When KCd4P3 (R-3m) is calculated with DFT-r2SCAN, the me* is 0.10 m_0.

We ran DFT-r2SCAN on GaIrO4 (Cmmm) and found that its ΔHf is -1.33 eV per atom.

We ran DFT-r2SCAN on MnCo2Ga8 (Cmmm) and found that its bulk modulus is 91 GPa.

We ran DFT-r2SCAN on HfNiGe (Pnma) and found that its average partial charge on hafnium by Bader partitioning is 1.59 e, its average partial charge on nickel by Bader partitioning is -0.50 e and its average partial charge on germanium by Bader partitioning is -1.09 e.

We ran DFT-HSE06 on C on Al's site next to N on O's site in alpha-Al2O3 (R-3c) and found that its transition level ε(0/2−) measured from the VBM is 5.40 eV, its transition level ε(0/2−) measured down from the CBM is 2.70 eV, its transition level ε(2−/3−) measured from the VBM is 7.23 eV and its transition level ε(2−/3−) measured down from the CBM is 0.87 eV.

We ran DFT-r2SCAN on Cu3Se2F2 (P2_1/c) and found that its ΔHf is -0.79 eV per atom.

We ran r²SCAN, quasi-harmonic to first order on Hf2Ir5Be2Al (P4/mbm) and found that its direction-averaged linear expansion coefficient αL(300 K) computed with the r2SCAN functional is 7.1 ppm/°C, its r2SCAN average linear TEC in the range 300–1000 K is 7.8 ppm/°C, its r2SCAN Grüneisen parameter γ at 300 K is 1.97 and its thermal pressure coefficient αK_T at 300 K calculated with r²SCAN is 5.12 MPa/K.

When CuCoIn2Se5 (P-3) is calculated with r²SCAN+rVV10 (remark: the magnetic order is undecided), the largest local moment is 1.14 μ_B, the saturation magnetisation μ_0M_s is 0.01 T, the magnitude of the spin polarization at the Fermi level is 21 % and the energy gain of the FM state over the most stable alternative spin configuration is 0.0 meV per magnetic atom.

When AgGa5 (P4/mmm) is calculated with DFT-r2SCAN, the electron occupation of the 4d subshell per silver atom is 9.8, the occupied Ag 4d band center relative to the Fermi level is -5.37 eV, the electron occupation of the 4s subshell per gallium atom is 1.2, the occupied Ga 4s band center relative to the Fermi level is -5.42 eV, the electron occupation of the 4p subshell per gallium atom is 1.9 and the occupied Ga 4p band center relative to the Fermi level is -4.46 eV.

We ran r²SCAN+U shifted to the HSE06 gap on MnP4O12 (P2_1/c) and found that its RI (long-wavelength limit) is 1.80, its electronic contribution to the dielectric constant is 3.22, its index of refraction at 589 nm is 1.86, its double refraction at long wavelengths is 0.042, its birefringence (λ = 589 nm) is 0.054 and its νd is 13.

We ran a dielectric-dependent hybrid + spin-orbit coupling on a β-Al1.25In0.25Ga0.5O3/β-(Al0.75In0.25)2O3 heterostructure on a (001) β-Ga2O3 substrate (remark: this method failed a lab check: barrier for holes) and found that its ΔEv (first layer relative to the second layer) is -0.00986 eV.

We ran DFT-r2SCAN on 4H-AlN (P6_3mc) (300 K) and found that its lattice component of thermal conductivity (κl) is 240 W/(m·K), its isotope-pure lattice thermal conductivity (LTC) is 240 W/(m·K), its lattice thermal conductivity at a grain size of 100 nm is 85 W/(m·K), its phonon thermal diffusivity is 100 mm²/s, its isochoric heat capacity per unit volume is 2.38 MJ/(m³ K) and its anharmonic phonon line width in % of frequency (heat-capacity-weighted average) is 0.18. When AlN (phase not stated) is measured, the thermal conductivity is 185 W/(m K) (ceramic, sintered with 5% YF3, yttrium aluminate second phase).